When Tl<sub>2</sub>Pb<sub>3</sub>HgCl<sub>8</sub> in R3m is calculated with r²SCAN+rVV10, the volume of the unit cell (hexagonal axes, Z = 3) is 1525 Å³.
We ran MACE-MPA-0 (machine-learned potential) on Pt<sub>2</sub>CoNiSi<sub>4</sub> in Pm and found that its volume of the unit cell (8 atoms) is 109.2 Å³ and its volume per atom is 13.64 Å³.
When Ba2Bi3 in Immm is calculated with r²SCAN+D3(BJ), the volume of the unit cell (Z = 2) is 385.4 Å³.
We ran DFT (r2SCAN) on LuY<sub>9</sub>Co<sub>8</sub>Al<sub>6</sub> in Pm and found that its cell volume V (Z = 1) is 468.7 Å³.
We ran PET-OMat-S+D3(BJ) (machine-learned potential) on cubic HfO<sub>2</sub> and found that its volume of the unit cell (Z = 4) is 128.5 Å³.
We ran CHGNet 0.3.0 (machine-learned potential) on NiFe in P2/m and found that its unit-cell volume (8 atoms) is 89.60 Å³.
When K<sub>3</sub>YCl<sub>6</sub> in Fm-3m is calculated with r²SCAN+rVV10, the cell volume (40 atoms) is 1329 Å³.
We ran MACE-MPA-0 (machine-learned potential) on ordered Ta<sub>0.5</sub>Nb<sub>0.5</sub>C in P4/mmm and found that its conventional cell volume is 45.24 Å³ and its number of atoms in the cell is 4.
We ran DFT (PBE) on HfCrFe<sub>2</sub> in P4/mmm and found that its unit cell volume (Z = 1) is 53.16 Å³.
We ran MACE-MPA-0 (machine-learned potential) on InGaP<sub>2</sub> in P3m1 and found that its unit-cell volume is 380.0 Å³ and its number of formula units Z is 4.
We ran DFT (PBEsol) on Ta in Im-3m and found that its cell volume (2 atoms) is 35.33 Å³.
When HfPtSi in Pnma is calculated with DFT (PBEsol), the conventional cell volume is 190.1 Å³ and the number of atoms in the cell is 12.
We ran DFT (r2SCAN) on ZnAl<sub>4</sub>Sb<sub>4</sub>S in R3m and found that its unit cell volume (hexagonal axes) is 830.1 Å³, its number of formula units Z is 3 and its volume per atom is 27.67 Å³.
We ran DFT (r2SCAN) on SrCa<sub>4</sub>MgS<sub>6</sub> in C2/m and found that its unit cell volume (24 atoms) is 552.2 Å³.
We ran r²SCAN-L on CdHgS2 in P-4m2 and found that its conventional cell volume (8 atoms) is 209.3 Å³.
We ran hybrid DFT (HSE06) on CsRbTeCl4Br2 in I-4m2 and found that its unit cell volume is 630.4 Å³ and its number of atoms in the cell is 18.
When HfZrN2IBr in P21/m is calculated with DFT (r2SCAN), the unit cell volume is 250.2 Å³ and the number of formula units Z is 2.
We ran B1WC on ScAl<sub>4</sub>As<sub>5</sub> in I-4 and found that its volume of the conventional unit cell (Z = 2) is 471.6 Å³ and its volume per atom is 23.58 Å³.
We ran DFT (r2SCAN) on ZrSe2 in P42/nmc and found that its unit cell volume is 144.8 Å³ and its number of atoms in the cell is 6.
When Cu<sub>2</sub>MgSiS<sub>4</sub> in P-3m1 is calculated with DFT (PBE), the cell volume is 155.1 Å³, the number of formula units Z is 1 and the volume per atom is 19.39 Å³.
When SrCaAsI in Pmm2 is calculated with rev-vdW-DF2, the unit cell volume (Z = 1) is 177.8 Å³.
When PdAuIn2 in P-3m1 is calculated with rSCAN, the unit cell volume (Z = 1) is 85.34 Å³ and the volume per atom is 21.34 Å³.
When ThOs2SiC in Cmcm is calculated with DFT (r2SCAN), the cell volume V is 319.0 Å³, the number of atoms in the cell is 20 and the volume per atom is 15.95 Å³.
We ran DFT (r2SCAN) on L21 Co<sub>2</sub>VAl and found that its unit cell volume (16 atoms) is 187.0 Å³.
When HfTeCl<sub>2</sub> in R3m is calculated with DFT (r2SCAN), the volume of the unit cell (hexagonal axes) is 271.5 Å³ and the number of atoms in the cell is 12.
We ran DFT (PBEsol) on ordered Ga<sub>0.5</sub>Al<sub>0.5</sub>As in Cm and found that its unit cell volume (32 atoms) is 736.0 Å³.
When Cd2MgBeS2Se2 in Pm is calculated with OFR2, the unit cell volume is 183.0 Å³, the number of atoms in the cell is 8 and the volume per atom is 22.88 Å³.
When pyrite-type MnTe<sub>2</sub> in Pa-3 is calculated with vdW-DF2, the cell volume is 364.8 Å³ and the number of formula units Z is 4.
We ran DFT (r2SCAN) on Tm3CuSiS7 in P63 and found that its cell volume V is 466.6 Å³, its number of atoms in the cell is 24 and its volume per atom is 19.44 Å³.
We ran DFT (r2SCAN) on B<sub>2</sub>PSb in R3m and found that its cell volume V (hexagonal axes) is 356.1 Å³, its number of atoms in the cell is 24 and its volume per atom is 14.84 Å³.
We ran DFT (r2SCAN) on AlPO4 in C2/m and found that its conventional cell volume is 353.0 Å³ and its number of atoms in the cell is 24.
We ran rev-vdW-DF2 on MnPtSe<sub>4</sub> in C2/m and found that its cell volume is 245.6 Å³, its number of atoms in the cell is 12 and its volume per atom is 20.46 Å³.